Hf$_6$N$_5$ in C2/m by Meep, on r²SCAN → image contrast of the mask's dense lines 99.9 %, mask-induced best-focus difference between two pitches 8.9 nm
TlHgV2Br8 in P1 by r²SCAN+U+rVV10 shifted to the HSE06 gap → RI (long-wavelength limit) 2.14, high-frequency relative permittivity 4.56, 589 nm refractive index 2.24, long-wavelength birefringence 0.101, birefringence Δn at 589 nm 0.398, threshold energy for direct absorption of 1 per micrometer 1.80 eV
BaGa$_2$Ge$_2$Sr in P6$_3$/mmc by r²SCAN → V/N 26.4 Å3/atom
CuO$_5$PdSr$_2$ in Cmc2$_1$ by r²SCAN+U → average Bader charge of Sr 1.60 e, average Bader charge of Cu 1.08 e, average Bader charge of Pd 1.34 e, average Bader charge of O -1.12 e
OSr$_3$Y in Pm-3m by HSE → calculated energy band gap 0.00 eV
Be$_2$La$_2$O$_5$ in C2/c by r²SCAN → lanthanum phonon band centre 135 cm-1, beryllium phonon band centre 662 cm-1, oxygen phonon band centre 415 cm-1
SiTe$_4$Zn$_2$ in I-42m by HSE06, with r²SCAN's spin-orbit correction → calculated absorber band gap in the cell 1.71 eV
Co$_6$CuTi$_5$ in Immm by r²SCAN → 11 component of the elastic stiffness tensor in Voigt notation 289 GPa, 12 component of the elastic stiffness tensor in Voigt notation 117 GPa, 13 component of the elastic stiffness tensor in Voigt notation 92.4 GPa, 22 component of the elastic stiffness tensor in Voigt notation 260 GPa, 23 component of the elastic stiffness tensor in Voigt notation 120 GPa, 33 component of the elastic stiffness tensor in Voigt notation 281 GPa